## crystalline Ag3Ti on top of a-ZrO2, interfacial oxygen 4.5 nm⁻²
r2SCAN with HSE06 band edges results
remark: a learned potential made the glass; doubtful
p-type Schottky barrier height: 3.655 eV

## HfO2-Nb2O5-Al2O3 glass (14.5 mol% Nb2O5 and 11.3 mol% Al2O3, balance HfO2)
r2SCAN+rVV10 results
remark: a learned potential made the glass
harmonic lattice specific heat C_V at 500 K: 0.406 kJ/(kg K)
harmonic lattice specific heat C_V at 600 K: 0.421 kJ/(kg K)